DFT results

Formula, Space group, observed, Functional, Result
C2Na2Pd, P-3m1, -, r²SCAN+rVV10, mass density 3.33 g/cc; E_hull (compound itself excluded from the hull) 43 meV atom⁻¹; cohesive energy Ec 4.42 eV atom⁻¹
NiBe2B2, I4/mmm, -, r2SCAN, mass density 4.21 g/cc; cohesive energy Ec 4.64 eV atom⁻¹; DOS at EF 0.30 per eV per atom
CsF6U, R-3, -, r2SCAN, mass density 5.23 g/cc; E_hull (compound itself excluded from the hull) -66 meV atom⁻¹; cohesive energy Ec 5.16 eV atom⁻¹
CsF3Pb, R3m, CsF3Pb (Pm-3m): density 6 g/cm³, r²SCAN+rVV10, mass density 6.04 g/cc; cohesive energy Ec 4.04 eV atom⁻¹
PrAg4Zn, R3m, -, r2SCAN, mass density 9.05 g/cc; E_hull (compound itself excluded from the hull) -9 meV atom⁻¹; DOS at EF 0.39 per eV per atom
Sr2CaNSb, P4/mmm, -, PBEsol, mass density 4.555 g/cc; average distance from each atom to its closest neighbor 2.703 angstrom; unit-cell edge length a 5.142 angstrom; cell parameter along the c axis 4.841 angstrom; avg. distance from Ca to its 2 NNs 2.421 angstrom; avg. distance from Sr to its 2 NNs 2.571 angstrom
Ba2O6TaTi, Fm-3m, -, r2SCAN, mass density 7.47 g/cc; E_hull (compound itself excluded from the hull) -8 meV atom⁻¹; cohesive energy Ec 6.70 eV atom⁻¹; DOS at EF 0.24 per eV per atom
B6Co3Gd2, Cmmm, -, r2SCAN, mass density 7.93 g/cc; cohesive energy Ec 5.87 eV atom⁻¹; DOS at EF 0.186 per eV per atom